First-principles data

Within SCAN, RbF (space group Fm-3m) is found to have a volume of the conventional unit cell of 176.7 Å³ and a number of formula units Z of 4.
Ti2PtSiGe (space group I4/m) was studied in HSEsol, where its volume of the conventional unit cell equals 588.4 Å³ and its number of atoms in the cell equals 40.
Nb5Ru (space group P4/mmm) was studied in r2SCAN meta-GGA, where its volume of the conventional unit cell (Z = 1) equals 103.0 Å³.
trigonal AgLuTe2 (space group P3m1) was studied in r2SCAN+rVV10, where its volume of the conventional unit cell equals 122.2 Å³, its number of formula units Z equals 1 and its volume per atom equals 30.55 Å³.
Within EAM (force field), mu-Ni6Ta7 is found to have a volume of the conventional unit cell (hexagonal axes) of 555.4 Å³, a number of formula units Z of 3 and a volume per atom of 14.24 Å³.
Within DFT (PBE), Yb7Au3 (space group P63mc) is found to have a volume of the conventional unit cell of 585.6 Å³ and a number of formula units Z of 2.
tetragonal HgRb2GeSe4 (space group I-4) was studied in HSE06 hybrid DFT, where its volume of the conventional unit cell (16 atoms) equals 528.9 Å³.
Within DFT (PBEsol), tetragonal Ni4MnV5 (space group P4/mmm) is found to have a volume of the conventional unit cell (Z = 1) of 115.3 Å³ and a volume per atom of 11.53 Å³.
monoclinic SnGe3 (space group Cc) was studied in r2SCAN meta-GGA, where its volume of the conventional unit cell equals 377.6 Å³, its number of atoms in the cell equals 16 and its volume per atom equals 23.60 Å³.
Within r2SCAN meta-GGA, Ti5Nb (space group Cm) is found to have a volume of the conventional unit cell of 209.6 Å³, a number of formula units Z of 2 and a volume per atom of 17.47 Å³.
Within PET-OMAD-S+D3(BJ) (machine-learned potential), monoclinic TiSeS4 (space group P2/m) (remark: doubtful: it relaxed to a cell whose proportions differ from the given one's by over 8%) is found to have a volume of the conventional unit cell of 109.4 Å³, a number of formula units Z of 1 and a volume per atom of 18.24 Å³.
Within DFT (PBEsol), tetragonal NiMgP (space group I4/mmm) is found to have a volume of the conventional unit cell (12 atoms) of 166.3 Å³.
Within SevenNet-l3i5+D3(BJ) (machine-learned potential), orthorhombic Sn2OFBr (space group Cmme) is found to have a volume of the conventional unit cell of 402.3 Å³, a number of formula units Z of 4 and a volume per atom of 20.11 Å³.
Within DFT (PBEsol), tetragonal In2NiCo (space group P4/mmm) is found to have a volume of the conventional unit cell of 59.10 Å³ and a number of atoms in the cell of 4.
Within r2SCAN-L, Ta3N5 (space group Cmcm) is found to have a volume of the conventional unit cell of 412.8 Å³ and a number of formula units Z of 4.
Within SevenNet-l3i5 (machine-learned potential), monoclinic NiSi (space group C2) is found to have a volume of the conventional unit cell (Z = 8) of 180.8 Å³.
Within r2SCAN meta-GGA, Ni2Pd7Sb (space group P4/nmm) is found to have a volume of the conventional unit cell (Z = 2) of 292.4 Å³.
Within DFT-LDA, VS2 (space group R-3m) is found to have a volume of the conventional unit cell (hexagonal axes) of 144.4 Å³, a number of formula units Z of 3 and a volume per atom of 16.05 Å³.
fluorite RuO2 was studied in GFN1-xTB (tight binding), where its volume of the conventional unit cell (Z = 4) equals 120.3 Å³ and its volume per atom equals 10.03 Å³.
wolframite-type MoMgO4 was studied in r2SCAN+U, where its volume of the conventional unit cell equals 130.6 Å³ and its number of formula units Z equals 2.
hexagonal Al6Ga2Mn (space group P-62m) was studied in PET-OMat-S (machine-learned potential), where its volume of the conventional unit cell equals 143.8 Å³ and its number of atoms in the cell equals 9.
Within r2SCAN meta-GGA, trigonal Al3N2As (space group P3m1) is found to have a volume of the conventional unit cell of 165.6 Å³ and a number of formula units Z of 2.
Within N12, trigonal Mo4W3Nb2 (space group P-3m1) is found to have a volume of the conventional unit cell of 143.8 Å³, a number of formula units Z of 1 and a volume per atom of 15.98 Å³.
Within r2SCAN meta-GGA, tetragonal Ga5ZnY2 (space group I4mm) is found to have a volume of the conventional unit cell (16 atoms) of 303.4 Å³.
U2Mo2C3 (space group C2/m) was studied in r2SCAN meta-GGA, where its volume of the conventional unit cell (Z = 2) equals 201.5 Å³.
triclinic Sn2CuZnP3Sb (space group P1) was studied in DFT-LDA, where its volume of the conventional unit cell (Z = 1) equals 181.6 Å³.
Within r2SCAN meta-GGA, monoclinic Ti3Nd2O9 (space group Cm) is found to have a volume of the conventional unit cell of 1374 Å³, a number of formula units Z of 8 and a volume per atom of 12.27 Å³.
monoclinic AgAu (space group Pm) was studied in DFT (PBEsol), where its volume of the conventional unit cell equals 100.6 Å³ and its number of atoms in the cell equals 6.
Within DFT (PBEsol), orthorhombic Pd5Te (space group Cmmm) is found to have a volume of the conventional unit cell of 186.8 Å³, a number of atoms in the cell of 12 and a volume per atom of 15.57 Å³.
hexagonal Cu2Ca2PAs (space group P-6m2) was studied in DFT (PBEsol), where its volume of the conventional unit cell equals 111.5 Å³, its number of formula units Z equals 1 and its volume per atom equals 18.58 Å³.
Within HSE06 hybrid DFT, cubic AlCr4Mo (space group F-43m) is found to have a volume of the conventional unit cell (Z = 4) of 298.2 Å³.
Within PET-OMAD-S+D3(BJ) (machine-learned potential), monoclinic Ge3SiO8 (space group C2/m) is found to have a volume of the conventional unit cell of 213.4 Å³ and a number of formula units Z of 2.